## Pb₂InBr₅ (space group I4/mcm, tetragonal)
r2SCAN+rVV10 results
density: 6.31 g/cm³
energy above competing phases: 7 meV/atom
cohesive energy: 3.01 eV/atom

## K₃NaOs₂O₉ (space group P6₃/mmc, hexagonal)
DFT-r2SCAN results
density: 4.99 g/cm³
energy above competing phases: -21 meV/atom
cohesive energy: 4.57 eV/atom
states at Fermi level: 0.23 per eV per atom

## NaZn₄As₃ (space group P3̄m1, trigonal)
DFT-r2SCAN results
density: 5.12 g/cm³
energy above competing phases: 28 meV/atom
cohesive energy: 2.28 eV/atom

## KBiF6 (space group R-3)
DFT-r2SCAN results
density: 4.85 g/cm³
cohesive energy: 3.44 eV/atom

## BaNiP (space group P6̄m2, hexagonal)
DFT-r2SCAN results
density: 5.70 g/cm³
energy above competing phases: 160 meV/atom
cohesive energy: 4.21 eV/atom
states at Fermi level: 0.71 per eV per atom

## Ba₃Co(CN)₃ (space group R3̄c, rhombohedral)
DFT-r2SCAN results
density: 4.40 g/cm³
energy above competing phases: 88 meV/atom
cohesive energy: 5.45 eV/atom

## Rb₂AgGaBr₆ (space group I4/m, tetragonal)
r2SCAN+rVV10 results
density: 4.61 g/cm³
energy above competing phases: 52 meV/atom
cohesive energy: 2.93 eV/atom

## SrCaPb (space group Pnma)
DFT-r2SCAN results
density: 5.19 g/cm³
energy above competing phases: -45 meV/atom
cohesive energy: 2.99 eV/atom

## ZrCu₂As₂ (space group P3̄m1, trigonal)
DFT-r2SCAN results
density: 7.14 g/cm³
cohesive energy: 4.42 eV/atom
states at Fermi level: 0.124 per eV per atom

## K2PtBr4 (space group P4/mmm)
rev-vdW-DF2 results
density: 4.27 g/cm³
energy above competing phases: 40 meV/atom

## Y2InAs (space group Cmcm)
DFT-r2SCAN results
density: 5.75 g/cm³
energy above competing phases: 38 meV/atom
cohesive energy: 4.56 eV/atom
states at Fermi level: 0.52 per eV per atom

## UMnSbN (space group P4/nmm, tetragonal)
r2SCAN+rVV10 results
density: 9.40 g/cm³
energy above competing phases: 44 meV/atom
cohesive energy: 5.22 eV/atom
states at Fermi level: 0.79 per eV per atom